Simulation summary

rhombohedral KCmSe<sub>2</sub> (R-3m) by r2SCAN+rVV10 -> distance to the next valence band of its spin 0.00 eV